At the r2SCAN linear response, Monte Carlo level, Mg$_{2}$AgF$_{6}$ (space group P4$_{2}$/mnm, No. 136) (transition: Néel) shows a linear-response Néel temperature T$_{N}$ of 4.0 K.